DFT (r2SCAN) run on CoSbZn (Pnma, No. 62) finished: cell volume V = 199.2 Å³, number of formula units Z = 4
GFN1-xTB (tight binding) run on Pt (Fm3̄m, No. 225) finished: unit cell volume = 69.22 Å³, number of atoms in the cell = 4
r2SCAN+rVV10 run on Br₆ClGa₂Li (P2₁, No. 4) finished: unit cell volume (20 atoms) = 664.8 Å³
r2SCAN+rVV10 run on Cl₃ISr₂ (Pn3̄m, No. 224) finished: unit cell volume (12 atoms) = 384.0 Å³, volume per atom = 32.00 Å³
r2SCAN+rVV10 run on IrNaSSe (P3m1, No. 156) finished: volume of the conventional unit cell = 75.92 Å³, number of atoms in the cell = 4
DFT (r2SCAN) run on TiTa2WN4 (P3m1) finished: conventional cell volume (8 atoms) = 82.86 Å³, volume per atom = 10.36 Å³
PET-OMat-S (machine-learned potential) run on HgO (Pm-3m) finished: volume of the conventional unit cell = 27.83 Å³, number of formula units Z = 1
MACE-MPA-0 (machine-learned potential) run on Pb2TiSnO6 (I4mm) finished: unit cell volume = 270.4 Å³, number of atoms in the cell = 20
PET-OMat-S+D3(BJ) (machine-learned potential) run on BaBrI (F4̄3m, No. 216) finished: volume of the conventional unit cell = 511.1 Å³, number of formula units Z = 4
r2SCAN+D3(BJ) run on Ag₂CuSn (Pm, No. 6) finished: cell volume (8 atoms) = 135.5 Å³
PET-OMat-S (machine-learned potential) run on zinc-blende InP (F4̄3m, No. 216) finished: cell volume V = 211.6 Å³, number of atoms in the cell = 8
rVV10 run on C10H10AuN2Se8 (P-1) finished: conventional cell volume = 919.0 Å³, number of atoms in the cell = 62, volume per atom = 14.82 Å³
r2SCAN+rVV10 run on FrGeH₃ (Pmn2₁, No. 31) finished: unit-cell volume (10 atoms) = 199.4 Å³
PET-OMat-S+D3(BJ) (machine-learned potential) run on Pt₂RbSe₃ (R3̄m, No. 166) finished: volume of the unit cell (hexagonal axes, 36 atoms) = 945.7 Å³, volume per atom = 26.27 Å³
DFT (r2SCAN) run on TaMoN (P4/nmm) finished: volume of the conventional unit cell = 73.98 Å³, number of atoms in the cell = 6, volume per atom = 12.33 Å³
DFT (r2SCAN) run on O₉SnW₃ (Cmcm, No. 63) finished: cell volume = 731.6 Å³, number of atoms in the cell = 52, volume per atom = 14.07 Å³
r2SCAN+rVV10 run on K2TiV2O8 (P-3m1) finished: cell volume (Z = 1) = 223.1 Å³
DFT (r2SCAN) run on rock-salt HLi finished: volume of the unit cell = 65.06 Å³, number of formula units Z = 4, volume per atom = 8.133 Å³
HSE06+D3 run on SeSi₂ (Cmcm, No. 63) finished: cell volume V = 263.5 Å³, number of formula units Z = 4, volume per atom = 21.96 Å³
SevenNet-l3i5 (machine-learned potential) run on CuO₈V₃ (C2/m, No. 12) finished: unit cell volume (Z = 2) = 309.2 Å³
DFT (r2SCAN) run on Ca2Rh2As (Fdd2) finished: unit cell volume = 830.8 Å³, number of atoms in the cell = 40
DFT (r2SCAN) run on CaO₈Sc₄Y (P2₁/m, No. 11) finished: unit-cell volume (28 atoms) = 327.9 Å³
DFT-PBE run on In5GaP2As4 (Pm) finished: volume of the unit cell (12 atoms) = 330.5 Å³
DFT (LDA) run on IrGe (P63/mmc) finished: cell volume V (4 atoms) = 62.66 Å³, volume per atom = 15.66 Å³
r2SCAN+rVV10 run on C₅H₃N₃OS (C2/c, No. 15) finished: unit cell volume (104 atoms) = 1219 Å³
OFR2 run on Au₆MgTa (P4/mmm, No. 123) finished: unit cell volume = 137.8 Å³, number of formula units Z = 1
DFT (r2SCAN) run on PbRb₂S₄Zn (I4̄2m, No. 121) finished: unit cell volume (Z = 2) = 433.4 Å³
DFT-PBEsol run on SiGe (I-4m2) finished: unit cell volume = 66.87 Å³, number of formula units Z = 2
PBE+D3(BJ) run on WSnS4 (P-6m2) finished: volume of the conventional unit cell (6 atoms) = 117.2 Å³
r2SCAN+rVV10 run on CsLaSe₂ (R3̄m, No. 166) finished: volume of the conventional unit cell (hexagonal axes) = 428.9 Å³, number of formula units Z = 3
DFT (r2SCAN) run on KNaTiO3 (C2/c) finished: unit cell volume (Z = 4) = 341.5 Å³
DFT-PBE run on CrN₂W (Pmma, No. 51) (remark: doubtful) finished: cell volume V = 74.21 Å³, number of atoms in the cell = 8